| Crystal | Space group | Case | Method | Result | experiment |
|---|---|---|---|---|---|
| MgHfAgB3 | P-3m1 | (0001) surface | r2SCAN | surface energy γ 0.86 J/m^2 | - |
| orthorhombic Mg7InGa5 | Imm2 | - | r2SCAN | hyperbolic window width 0.00 eV; ⟨ε2^inter⟩ (800–2500 nm) 89 | - |
| triclinic V7O13 | P-1 | - | r2SCAN+U | heat of formation -2.48 eV per atom | formation enthalpy = -4811.5 kJ/mol (298 K) |
| (221) cubic La3GdO surface | Pm-3m | - | r2SCAN+rVV10 | surface energy γ 1.07 J/m^2 | - |
| Pt6InGa | P4/mmm | - | r2SCAN | real permittivity ε′ at 633 nm 8.5; imaginary dielectric function ε2(633 nm) 40 | - |
| monoclinic AlVSe4 | P2/m | lattice parameters set to AlTaSe4 values | rev-vdW-DF2 | magnetic moment 0.06 μB/atom | - |
| In3Al5O12 | Ia-3d | at 300 K | r2SCAN | frequency below which phonons contribute 50% of κL 59 cm^-1; frequency below which phonons contribute 90% of κL 301 cm^-1 | - |
| orthorhombic YPdGeSi | Cmcm | - | r2SCAN+rVV10 | heat of formation -0.81 eV per atom | - |